formula	space group	case	functional	Γ_4ph/Γ_total of heat-carrying phonons at 300 K (r2SCAN, BTE) [%]	phonon MFP at 50% of cumulative κL at 300 K from the Boltzmann transport equation with r2SCAN [nm]
rhombohedral MnCN2	R-3m, #166	temperature: 300	r²SCAN	20.6	18.5